- rhombohedral HfMgO3 [No. 161], electrons as charge carriers: HSE06 with spin–orbit coupling highest power factor normalised by the relaxation time at room temperature 32 ×10¹⁰ W/(m K² s), highest power factor normalised by the relaxation time at 600 K 53 ×10¹⁰ W/(m K² s), highest power factor normalised by the relaxation time at 900 K 63 ×10¹⁰ W/(m K² s)